Fe2TiO5 [C2/c]
functional: a test of r2SCAN+U's magnetic order (no splitting calculated)
remark: not an altermagnet
HSE06-calculated average altermagnetic (AM) splitting of opposite-spin bands: 0.000 eV

Rb3Cr2Se4 [C2/c]
functional: a test of r2SCAN+rVV10's magnetic order (no splitting calculated)
remark: not an altermagnet
HSE06-calculated average altermagnetic (AM) splitting of opposite-spin bands: 0.000 eV